DFT results

Calculations on CdBeSe₂ [Pmc2₁, No. 26] with r2SCAN (remark: signs depend on the cell's orientation) yield a lattice-mediated part of the Pockels coefficient r33 of -0.20 pm/V, a lattice-mediated part of the Pockels coefficient r23 of 0.49 pm/V, a lattice-mediated part of the Pockels coefficient r42 of 0.07 pm/V, a lattice-mediated part of the Pockels coefficient r51 of 0.45 pm/V and a lattice-mediated part of the Pockels coefficient r13 of -0.11 pm/V.
With HSE06, we obtain for Fr₂NbI₂Br₄ [I4/mmm, No. 139] a highest Nb on-site moment magnitude within atom-centered spheres of 0.69 μB.